Calculated properties

Crystal & Space group & Theory & Conventional cell volume [Å³] & Number of atoms in the cell \\
\hline
trigonal Ca6 In1 Mg2 & P-3m1, trigonal & r²SCAN & 305.9 & 9 \\